First-principles data

[DFT-r2SCAN] La2CoInSn (space group P4/mmm): bare intraband plasma frequency ħω_p = 3.44 eV, lowest principal unscreened plasma frequency = 2.56 eV, position of the lowest plasmon resonance = 12.36 eV, solar energy absorption of an opaque layer = 43 %, T_lum (film thickness 10 nm) = 23 %, width of the energy range where the principal components of Re ε differ in sign = 0.00 eV
[r2SCAN with HSE06 band edges] tetragonal BiAgF4 (space group P4/mmm), silver interstitial, in the growth that favours it most (remark: further charges may be stable): E_f(q = 0, EF = E_VBM) = 2.78 eV
[r2SCAN's bands fitted to HSE06's (with spin-orbit coupling)] cubic CoLuTe (space group F-43m), temperature: 300, bands: hse06, carriers: holes, doping: 19: Eg used (HSE06+SOC) = 1.19 eV
[DFT-PBEsol] Zr2ZnIn, (100) film, about 11 Å thick ({110} on the underlying tetragonal axes), with Sn for the outermost In: calculated bandgap = 0.00 eV
[r2SCAN+rVV10 shifted to the HSE06 gap] MoS2 (space group P-6m2): real part of the refractive index at 589 nm with the electric field perpendicular to c = 4.90, index of refraction for c-polarized light (589 nm) = 3.04; vs experiment: MoS2 (2H, P63/mmc): refractive index = 4.336 (at 852 nm, in the basal plane); MoS2 (molybdenite, P63/mmc): refractive index = 4.7 (at 589.3 nm)
[DFT-r2SCAN] orthorhombic InCu5La12 (space group Immm): total magnetic moment per atom = 0.03 μB/atom
[r2SCAN + spin-orbit coupling] orthorhombic CrOF (space group Cmcm): total spin magnetisation (μ₀M_spin) = 0.93 T
[DFT-r2SCAN] tetragonal SnIrY2 (space group P4/mmm): E_f = -0.80 eV per atom